TaPtSi (F-43m, No. 216); DFT (r2SCAN); unit cell volume (12 atoms) 213.2 Å³; volume per atom 17.77 Å³
Mg3CdB8 (P6/mmm); MACE-MPA-0 (machine-learned potential); volume of the conventional unit cell 117.5 Å³; number of formula units Z 1
AmVO4 (Fddd); DFT (r2SCAN); unit cell volume (Z = 8) 684.0 Å³; volume per atom 14.25 Å³
GaAlBi2 (I-42d, No. 122); DFT (r2SCAN); unit cell volume (16 atoms) 514.2 Å³
MnP-type nickel monosilicide (Pnma, No. 62); DFT-PBE; volume of the conventional unit cell (8 atoms) 97.82 Å³
Li2W2O7 (lithium ditungstate) (Imm2, No. 44); DFT-PBE; cell volume (22 atoms) 777.3 Å³
Cs2Cu3InS4 (C222, No. 21); DFT (r2SCAN); unit cell volume (Z = 2) 465.4 Å³
Y3Ga2SiGe (Cm, No. 8); DFT (r2SCAN); unit cell volume 306.1 Å³; number of atoms in the cell 14; volume per atom 21.86 Å³